Calculated properties

Calculations on Ag1 In3 Sc4 (space group P4/mmm) with r²SCAN yield a C11 of 100 GPa, a C12 of 56.5 GPa, a C13 of 65.8 GPa, a C33 of 97.5 GPa, a C44 of 60.1 GPa and a C66 of 51.7 GPa.